r²SCAN run on CuBaSi2P3 (No. 11) finished: r2SCAN band gap at 300 K = 0.69 eV